First-principles data

Compound	Space group	Method	Result
Ti3Co3Si2Ge	P-6	PBE	volume of the unit cell 119.0 Å³; number of formula units Z 1; volume per atom 13.22 Å³
In₂Ga₃NAs₄	No. 160	r2SCAN	volume of the unit cell (hexagonal axes) 668.5 Å³; number of formula units Z 3
η-Cu2In	P63/mmc	r2SCAN	volume of the unit cell (Z = 2) 89.22 Å³
gallium antimonate (GaSbO₄)	No. 14	r2SCAN+rVV10	volume of the unit cell 128.9 Å³; number of atoms in the cell 12; volume per atom 10.74 Å³
Ba₃TeS₂	No. 62	r2SCAN	volume of the unit cell (24 atoms) 878.9 Å³
RbK2H2F	I4/mmm	SevenNet-l3i5 (machine-learned potential)	volume of the unit cell 281.4 Å³; number of atoms in the cell 12; volume per atom 23.45 Å³
SnGeC2	Cmmm	SOGGA11	volume of the unit cell 231.9 Å³; number of atoms in the cell 16
NaTl2Bi	Fm-3m	LAK	volume of the unit cell 540.9 Å³; number of formula units Z 4; volume per atom 33.80 Å³